When Fe₂Ni₅Zn (I4/mmm) is calculated with HSE06, the total magnetization per formula unit is 8.98 Bohr magnetons.
We ran r2SCAN+rVV10 on MgHfO₃ (R3c) and found that its magnetic moment is 0.00 μB/formula unit.
When Zn₄CO (R3m) is calculated with r2SCAN, the net magnetic moment is 0.00 μB per formula unit.
When CeIrAl4Si2 (P4/mmm) is calculated with r2SCAN (remark: other calculations of this phase find no net moment), the total spin moment is 0.96 μB/formula unit.
When SrCaFeGeO₆ (I4̄m2) is calculated with HSE06 (remark: another spin order may be lower), the total magnetization is 4.00 μB per formula unit.
When Hg2BrF3 (P3m1) is calculated with r2SCAN+D4, the total spin moment per formula unit is 0.00 μB.
We ran rev-vdW-DF2 on Rh₃InBi₂ (P6̄m2) and found that its total magnetic moment per formula unit is 0.00 μB.
We ran r2SCAN+D4 on Ag₃BiS₃ (R3m) and found that its magnetic moment is 0.00 μB per formula unit.
We ran r2SCAN+rVV10 on Hg₃ZrSe₂Br₆ (C2/c) and found that its total spin moment is 0.00 μB/formula unit.
When AlHfTaO₆ (C2/m) is calculated with PBE, the total magnetization per formula unit is 0.00 Bohr magnetons.
When HfCrO2 (P321) is calculated with LAK (remark: another spin order may be lower), the magnetic moment per formula unit is 2.25 μB.
We ran PBE on TlBS₃ (P2₁/c) and found that its total magnetic moment per formula unit is 0.00 μB.
We ran r2SCAN on SrGa₃Ge (I4mm) and found that its total spin moment is 0.00 μB per formula unit.
We ran HSE06 on CsAgP₂O₆ (P2₁/c) and found that its total magnetic moment is 0.00 μB/formula unit.
When Hf₃Zr₃CrBi₂ (P6̄2m) is calculated with r2SCAN, the total spin moment is 2.59 μB/formula unit.
When Y₂CrSbO₇ (Imma) is calculated with HSE06 (remark: the magnetic order is undecided), the magnetic moment is 3.00 μB per formula unit.